Task: estimate the HSE06 hybrid DFT result for Pd6Si (space group P4/mmm).
Answer: volume of the unit cell (7 atoms) 105.3 Å³

Task: estimate the DFT (PBEsol) result for caesium auride (space group No. 187).
Answer: volume of the unit cell (Z = 1) 87.95 Å³ and volume per atom 43.97 Å³

Task: estimate the revTPSS result for ThCo2Ni3 (space group No. 65).
Answer: volume of the unit cell (Z = 2) 160.7 Å³

Task: estimate the PET-MAD-S 1.6+D3(BJ) (machine-learned potential) result for yttrium selenide fluoride (space group No. 187).
Answer: volume of the unit cell (Z = 1) 54.25 Å³